iron monoaluminide [R-3m] was studied in r2SCAN meta-GGA, where its DOS at the Fermi level equals 0.57 per eV per atom.
Sc2AsSe [P63/mmc] was studied in r2SCAN meta-GGA, where its calculated density equals 4.90 g/cm3, its energy relative to the most stable decomposition products equals -12 meV/atom and its electronic density of states at the Fermi level N(EF) equals 0.54 per eV per atom.